BaGa2Sb2O7 (space group R32) (gap: HSE06, wavelength: 589, thickness: 500) was studied in r²SCAN with independent particles and HSE06's gap, at 589 nm, where its index of refraction at λ = 589 nm (if hν is below the direct bandgap) equals 1.87 and its double refraction at 589 nm (if that is longer than the direct-gap wavelength) equals 0.094.

Na2S3 (sodium trisulfide) (space group C2/c) (gap: HSE06, wavelength: 589, thickness: 500) was studied in r²SCAN+rVV10 with independent particles and HSE06's gap, at 589 nm, where its index of refraction at λ = 589 nm (if hν is below the direct bandgap) equals 2.19 and its double refraction at 589 nm (if that is longer than the direct-gap wavelength) equals 0.680.